ZnTiTeO6 (P312) | PBEsol | cell volume V (9 atoms): 100.0 Å³
K4Na2SbBi (P-6m2) | sX-LDA | volume of the conventional unit cell: 291.2 Å³ | number of atoms in the cell: 8 | volume per atom: 36.39 Å³
Ti3YN (titanium yttrium nitride) (Pm-3m) | SevenNet-l3i5 (machine-learned potential) | cell volume V: 82.18 Å³ | number of atoms in the cell: 5 | volume per atom: 16.44 Å³
diamond-structure Pb (Fd-3m) | PBEsol | volume of the unit cell: 328.4 Å³ | number of atoms in the cell: 8
YHBrI (P63mc) | r2SCAN+D3(BJ) | volume of the unit cell: 195.1 Å³ | number of atoms in the cell: 8 | volume per atom: 24.38 Å³
intermetallic AgCuAu2Sn2 (Immm) | PET-OMat-S (machine-learned potential) | unit-cell volume (12 atoms): 238.0 Å³ | volume per atom: 19.83 Å³
gray As (R-3m) | PET-OMAD-S (machine-learned potential) (remark: doubtful: it relaxed to a cell whose proportions differ from the given one's by over 8%) | cell volume (hexagonal axes, 6 atoms): 124.3 Å³ | volume per atom: 20.72 Å³
CuGaZn (Pmmm) | PBEsol | unit cell volume: 47.00 Å³ | number of formula units Z: 1 | volume per atom: 15.67 Å³
intermetallic CrNiRh4Ga2 (P4/mmm) | r2SCAN | unit cell volume: 106.2 Å³ | number of formula units Z: 1 | volume per atom: 13.27 Å³
Ge3Sn2Te5 (C2/m) | PET-MAD-S 1.6 (machine-learned potential) | unit cell volume: 581.7 Å³ | number of formula units Z: 2
Al4SnAs2Se (I-42m) | PET-MAD-S 1.6 (machine-learned potential) | unit cell volume: 395.5 Å³ | number of atoms in the cell: 16
intermetallic LaHfPd2 (P4/mmm) | BEEF-vdW | volume of the conventional unit cell (Z = 1): 87.02 Å³ | volume per atom: 21.75 Å³
In2S (indium sulfide) (Fmm2) | CHGNet 0.3.0 (machine-learned potential) (remark: doubtful: it relaxed to a cell whose proportions differ from the given one's by over 8%) | unit-cell volume (12 atoms): 320.7 Å³
B2 NbRu (Pm-3m) | r2SCAN | unit cell volume: 31.51 Å³ | number of atoms in the cell: 2
intermetallic Mg2TiRh4In (P4/mmm) | LAK | unit-cell volume (Z = 1): 125.4 Å³
intermetallic CoPd (Pm) | PET-OMat-S (machine-learned potential) | cell volume V: 106.9 Å³ | number of atoms in the cell: 8
NaLiSb2F12 (R-3m) | PBE | conventional cell volume (hexagonal axes, 48 atoms): 830.0 Å³
Y5PdAl4 (P4/mmm) | PET-MAD-S 1.6 (machine-learned potential) | unit cell volume (Z = 1): 229.9 Å³
LuCr2VS6 (lutetium chromium vanadium sulfide) (R-3) | r2SCAN+rVV10 | volume of the conventional unit cell (hexagonal axes): 569.4 Å³ | number of formula units Z: 3
ScInGaAlO6 (R3) | SevenNet-0 (machine-learned potential) | unit-cell volume (hexagonal axes, 30 atoms): 322.0 Å³
SnSi3 (tin silicide) (P3m1) | PET-OMat-S (machine-learned potential) | unit-cell volume: 95.72 Å³ | number of formula units Z: 1
SnTe (tin telluride) (Pnma) | r2SCAN | unit cell volume: 264.4 Å³ | number of formula units Z: 4 | volume per atom: 33.05 Å³
Rb2AgInI4 (rubidium silver indium iodide) (P2/m) | PBEsol | volume of the unit cell: 322.7 Å³ | number of atoms in the cell: 8
Rb4Fe5O10 (I-4) | r2SCAN+U | unit cell volume: 652.5 Å³ | number of atoms in the cell: 38 | volume per atom: 17.17 Å³
CsK2MnO4 (I-42m) | r2SCAN | volume of the unit cell (16 atoms): 316.9 Å³
Ti2Ga (P63/mmc) | vdW-DF3-opt2 | unit-cell volume: 94.68 Å³ | number of formula units Z: 2
KCdSb (P4/nmm) | SevenNet-l3i5 (machine-learned potential) | cell volume (6 atoms): 199.3 Å³
Au8Sn2SiGeSb4 (C2/m) | PET-OMAD-S (machine-learned potential) (remark: doubtful: it relaxed to a cell whose proportions differ from the given one's by over 8%) | cell volume V (32 atoms): 682.5 Å³
Li2ZnCdAs2 (P-4m2) | PBE+D3(BJ)+U | cell volume V: 109.1 Å³ | number of formula units Z: 1
intermetallic V3Pb (Cmcm) | PBEsol | unit cell volume (Z = 4): 249.8 Å³ | volume per atom: 15.61 Å³
Li3NbS4 (lithium niobium sulfide) (P-43m) | SCAN | volume of the conventional unit cell: 221.6 Å³ | number of formula units Z: 1
intermetallic CoZn2In (Cmcm) | r2SCAN | unit cell volume (Z = 4): 255.7 Å³